| formula | space group | method | root mean square displacement (RMSD) of O along the crystallographic a axis at 298 K [Å] | square root of the b-axis mean-square displacement of O at 298 K [Å] | rms displacement of O along c at 298 K [Å] |
|---|---|---|---|---|---|
| V$_{2}$Sr$_{3}$O$_{6}$ | P$\bar{1}$ | r²SCAN+U | 0.085 | 0.091 | 0.089 |